Compound, Theory, Unit cell volume [Å³], Number of atoms in the cell
antifluorite Be2Si, PBE, 147.6, 12